According to HSE06 hybrid DFT, MnInSi (Pnma) has a mean atomic volume of 14.5 Å³/atom.
At the r2SCAN meta-GGA level, ZrTi5C6 (C2/m) shows an elastic constant C46 of 6.4 GPa.
According to r2SCAN+rVV10, Cs2MoSe4 (Pnma) has an electric field gradient Vzz at Mo of 0.80 ×10²¹ V/m², an asymmetry parameter η of the Mo EFG tensor of 1, a Mo NQCC (absolute value) of 0.427 MHz and a highest Mo NQR frequency of 0.113 MHz.
According to r2SCAN meta-GGA, PrCoAl4 (Pmma) has a ρλ figure of merit along the worst transport axis of 58.6 ×10⁻¹⁶ Ω m².
At the r2SCAN meta-GGA level, LaRh2GaSn (P4/nmm) shows a position of the reflectivity dip of 700 nm and a minimum reflectance of the dip of 46 %.
According to r2SCAN meta-GGA, Pd5Zn2Sb (Fmm2) has an ε′(633 nm) of -6.4 and an imaginary part of the dielectric function at 633 nm of 17.
At the r2SCAN meta-GGA level, WRhPt2 (I-4m2) shows an ε′(633 nm) of 18 and an imaginary part of the dielectric function at 633 nm of 38.
At the r2SCAN+rVV10 level, monolayer Sb2Te3 on graphite shows an unrelaxed work of separation W_sep of 0.281 J/m², a vertical distance between the monolayer and the surface of 3.589 Å, a contact work function of 4.336 eV and a vacuum level (VL) shift due to the added sheet of 0.290 eV.
According to r2SCAN meta-GGA, WCrB (Pnma) has an elastic constant C44 of 245 GPa, an elastic constant C55 of 165 GPa and an elastic constant C66 of 241 GPa.
According to optB88-vdW, Ni substituting for Zn (next to 6 La and 3 Mg) in MgLaZn (P31m) (1 in 9) (remark: doubtful: it includes the strain energy of another functional's geometry) has a substitutional energy of 0.17 eV.
At the HSE06+SOC level, electrons in SrAl4O7 (Pmn2_1) shows a thermopower at 900 K for a doping level of 1e+18 cm⁻³ of -528 μV K⁻¹, a thermopower at 900 K for a doping level of 1e+19 cm⁻³ of -331 μV K⁻¹ and a thermopower at 900 K for a doping level of 1e+20 cm⁻³ of -151 μV K⁻¹.
According to PBEsol+DMFT, Ti3InN (Pm-3m) has a largest persistent d-electron local moment in the paramagnet of 0.263 μ_B, a max. d-shell μ_inst of 1.623 μ_B and an effective mass enhancement of 1.336.